Computed values

With r2SCAN+rVV10, we obtain for C17H16O4S2 (C2/c) an energy above the ground-state hull of 240 meV per atom, a crystal binding energy relative to isolated atoms of 4.92 eV per atom and a ρ of 1.53 g/cm³.
With HSE06+BSE, we obtain for CoAlCl6 (C2/m) an optical gap (lowest bright exciton) of 2.902 eV.
Calculations on SrMgAg2Al (I-4m2) with r²SCAN yield a heat of formation of -0.23 eV per atom.
Calculations on Cs₂HgPo₂ (C2/m) with PBEsol+D3 yield a calculated band gap of 0.73 eV.
Calculations on the (10-1) facet of MnNb₃O₆ (C2/m) (top layer 4 O, then a half-occupied layer of Mn and Nb) with r²SCAN yield a magnetization integrated within the sphere around each topmost Mn atom of 4.09 μ_B.
With r2SCAN+U, we obtain for Mn2VF6 (P42/mnm) a 1D u_rms(Mn) at 0 K of 0.045 angstrom, a 1D u_rms(V) at 0 K of 0.042 angstrom and a 1D u_rms(F) at 0 K of 0.066 angstrom.
Calculations on Br₄HfI₂Tl₂ (C2/m) with r2SCAN+rVV10 yield a CBM effective mass of 1.60 m₀.
Calculations on Cr₈CuFe₂NiS₁₆ (R3m) with r²SCAN yield an electric field gradient V_zz at Cu of 0.009 ×10²¹ V/m², an EFG asymmetry parameter η at the Cu site of 0.00, a size of the Cu NMR quadrupolar coupling C_Q of 0.048 MHz, a highest pure quadrupole resonance frequency of copper of 0.024 MHz, an electric field gradient V_zz at Ni of 17.1 ×10²¹ V/m² and an EFG asymmetry parameter η at the Ni site of 0.00.
Calculations on FePb₂₃Sn₈Te₃₂ (Cm) with r2SCAN+rVV10 yield a ρ of 7.64 g/cm³, a ΔE vs. competing phases of 20 meV per atom, a crystal binding energy relative to isolated atoms of 3.28 eV per atom and a total density of states (TDOS) at E_F of 0.00 per eV per atom.
Calculations on Ta2Mn (I4/mmm) with r²SCAN yield a net spin moment of 0.00 μ_B/atom.
Calculations on the (010) facet of monoclinic NaS₂Sb (top layer Na, then Sb, from the bulk band edges) with r²SCAN yield a surface ionization potential of 4.47 eV.
Calculations on Br₄Hg₂InTl (P1) with r2SCAN+rVV10 yield an energy above the ground-state hull of 96 meV per atom, a crystal binding energy relative to isolated atoms of 2.21 eV per atom, a ρ of 6.46 g/cm³ and a DFT+SOC formation energy of -0.614 eV per atom.
Calculations on Ta4CoP (P4/mcc) with r2SCAN+rVV10 yield a calculated band gap of 0.00 eV.
Calculations on PbSnSSe (Pmm2) with TASK yield a CBM effective mass of 0.23 m₀.
With r2SCAN+rVV10, we obtain for AuAlSe2 (P42/m) an average QTAIM charge of Au of -0.04 e, an average QTAIM charge of Al of 2.22 e and an average QTAIM charge of Se of -1.09 e.
With r²SCAN, we obtain for BaPd₅Sb₄ (I-4) a compression modulus of 70 GPa.